First-principles data

crystal	space group	case	method	remark	result
orthorhombic Ag1 Al1 S1 Te1	I2_12_12_1, orthorhombic	-	r2SCAN-L	-	directional harmonic mean hole mass ⟨1/m_h*⟩⁻¹ 0.581 mₑ
rhombohedral Bi1 Se3 Tl3	R3m, rhombohedral	-	r²SCAN	-	directional harmonic mean hole mass ⟨1/m_h*⟩⁻¹ 0.443 mₑ
rhombohedral B2 Ga2 N5 Sc1	R3m, rhombohedral	-	r²SCAN	-	directional harmonic mean hole mass ⟨1/m_h*⟩⁻¹ 0.661 mₑ; optical transition energy (median) 8.149 eV
orthorhombic copper(I) dicyanamide	Pnma, orthorhombic	P = 8 GPa	GGA-PBEsol	doubtful	directional harmonic mean hole mass ⟨1/m_h*⟩⁻¹ 2.193 mₑ
tetragonal C2 Cu1 Na1	P4/mmm, tetragonal	-	LDA	-	directional harmonic mean hole mass ⟨1/m_h*⟩⁻¹ 1.678 mₑ
Al5As4Sb	I-4	+2.25% uniaxial strain along [001]	vdW-DF2	-	directional harmonic mean hole mass ⟨1/m_h*⟩⁻¹ 0.159 mₑ; energy relative to the unstrained structure 2.689 meV per atom; σ (uniaxial, tension positive) 1.525 GPa
rhombohedral Mo2 O8 Pb1 Tl2	R-3m, rhombohedral	-	GGA-PBEsol	doubtful	directional harmonic mean hole mass ⟨1/m_h*⟩⁻¹ 1.218 mₑ
cubic Bi1 N2 Sb1 Sr6	Fm-3m, cubic	-	GLLB-SC	-	directional harmonic mean hole mass ⟨1/m_h*⟩⁻¹ 0.295 mₑ
orthorhombic N1 O2 Sc1 Si1	Imma, orthorhombic	-	r²SCAN	-	directional harmonic mean hole mass ⟨1/m_h*⟩⁻¹ 0.592 mₑ
monoclinic Cd5 Se6 Sr1	C2/m, monoclinic	-	r²SCAN	doubtful	directional harmonic mean hole mass ⟨1/m_h*⟩⁻¹ 0.474 mₑ
hexagonal Rb1 S2 Sc1	P6_3/mmc, hexagonal	-	r²SCAN	-	directional harmonic mean hole mass ⟨1/m_h*⟩⁻¹ 0.617 mₑ
triclinic C6H22Br4N2Sn	P-1, triclinic	-	LDA	-	directional harmonic mean hole mass ⟨1/m_h*⟩⁻¹ 2.357 mₑ
Sr2TeSeV4O16	C2/m	+0.5% uniaxial strain along [100]	r²SCAN	doubtful	directional harmonic mean hole mass ⟨1/m_h*⟩⁻¹ 2.604 mₑ
Ag2AlGaS2Te2	P1	-	HSE	-	directional harmonic mean hole mass ⟨1/m_h*⟩⁻¹ 0.360 mₑ; ΔE_mix vs. Cc AgAlSTe and Cc AgGaSTe 0.595 meV per atom
tetragonal Ba2 O5 Sc2	P4/mmm, tetragonal	P = 9 GPa	r²SCAN	doubtful	directional harmonic mean hole mass ⟨1/m_h*⟩⁻¹ 1.165 mₑ
HfZrO4	P-4m2	-1.2% biaxial strain in the (001) plane	r²SCAN	doubtful	directional harmonic mean hole mass ⟨1/m_h*⟩⁻¹ 1.238 mₑ
monoclinic zinc antimonate	C2/m, monoclinic	-	r²SCAN	doubtful	directional harmonic mean hole mass ⟨1/m_h*⟩⁻¹ 1.483 mₑ
orthorhombic Ga1 In1 Na2 S4	Amm2, orthorhombic	-	r²SCAN	doubtful	directional harmonic mean hole mass ⟨1/m_h*⟩⁻¹ 1.678 mₑ
BiAg2GaS4	I-4	-	r²SCAN	-	directional harmonic mean hole mass ⟨1/m_h*⟩⁻¹ 0.738 mₑ
rhombohedral Ga2 In3 N5	R3m, rhombohedral	-	r²SCAN	doubtful: the gap is so narrow that the bands may be inverted	directional harmonic mean hole mass ⟨1/m_h*⟩⁻¹ 0.136 mₑ
orthorhombic Cl2 Cr1 F1	Immm, orthorhombic	-	r2SCAN+rVV10	-	directional harmonic mean hole mass ⟨1/m_h*⟩⁻¹ 1.947 mₑ; maximum local spin moment 2.906 μ_B
triclinic Cd6 S1 Se1 Te8 Zn4	P1, triclinic	-	r²SCAN	-	directional harmonic mean hole mass ⟨1/m_h*⟩⁻¹ 0.233 mₑ
rhombohedral Cd5 Mg3 Se4 Te4	R3m, rhombohedral	-	r²SCAN	-	directional harmonic mean hole mass ⟨1/m_h*⟩⁻¹ 0.377 mₑ
tetragonal As4 Be1 Sn2 Zn1	I-4, tetragonal	-	r²SCAN	-	directional harmonic mean hole mass ⟨1/m_h*⟩⁻¹ 0.128 mₑ